{"formula": "Rh3Cu/Ir(111) at −0.3% strain, 180 °C", "xc": "RPBE harmonic vibrations", "C-O stretch of atop CO [cm⁻¹]": 2018}